DFT results

PbHgSe2 [#62]
functional: LDA
calculated direct band gap: 0.665 eV

AgCu2S2O10 [#12], at a pressure of 7.5 GPa
functional: PBEsol+DMFT
largest long-lived d-shell local moment in the paramagnetic state: 0.913 μB
largest instantaneous d-electron local moment: 0.994 μB

YCoNi2 [R-3m]
functional: r²SCAN
Drude plasma energy ħΩ_p: 2.77 eV
RMS Fermi velocity: 2.12 ×10⁵ m/s
electrical resistivity times electron MFP: 17.3 ×10⁻¹⁶ Ω m²
ħω_p,min: 2.70 eV
max. plasma freq.: 2.90 eV
electrical resistivity times electron mean free path (ρ·λ) for transport along the best axis: 16.9 ×10⁻¹⁶ Ω m²

monoclinic nickel diphosphide, +1.5% (010) biaxial strain
functional: GAM
lowest optical-branch frequency at the BZ center (negative for an imaginary mode): 125.6 1/cm

sodium yttrium pyrophosphate (NaYP2O7) [#4]
functional: r²SCAN
remark: signs depend on the cell's orientation
Pockels tensor component r22: 1.60 pm/V
Pockels tensor component r32: -1.42 pm/V
Pockels tensor component r12: -0.93 pm/V
Pockels tensor component r61: -0.82 pm/V
Pockels tensor component r43: -0.79 pm/V
Pockels tensor component r41: -0.10 pm/V

Cs2KCdF5 [#71]
functional: r²SCAN
ΔE_hull: 81 meV/atom
cohesive energy: 3.59 eV atom⁻¹
calculated density: 4.37 g/cc

CaNbO4 [#2], Ca vacancy diffusion, ion charge: 2, path: the easiest that leads in all three directions
functional: r2SCAN on a learned potential's paths
activation energy for migration in all three dimensions: 2.12 eV

Tl2PbCuF6 [#2]
functional: r2SCAN shifted to the HSE06 gap
direct absorption onset at α = 1 μm⁻¹: 4.17 eV
calculated absorption edge offset above Eg: 0.07 eV
direct absorption onset at α = 10 μm⁻¹: 4.87 eV
α_direct at λ = 589 nm: 0.00 per μm
η_max of an ideal 0.5 μm thick solar cell (direct transitions only): 0.0 %

Cs2MoF5 [#123]
functional: HISS
remark: not the ground state
calculated bandgap energy: 4.6 eV

TaRu2In [#225]
functional: vdW-DF-cx
density of states N(E) averaged over approximately EF ± 0.4 eV: 0.282 states/eV per atom

BaCaZn, (100) film, about 14 Å thick (on the ordered crystal's own axes), with Mg for the outermost Ca
functional: LDA
density of states N(E) averaged over approximately EF ± 0.2 eV: 0.883 states/eV per atom

KAgF5 [#12]
functional: r²SCAN
Im ε_inter at ħω = 3 eV: 1.8
Im ε_inter at ħω = 5 eV: 1.7